First-principles data

Re2OF8 [No. 12] was studied in r2SCAN+rVV10, where its distance to the next valence band equals 1.78 eV.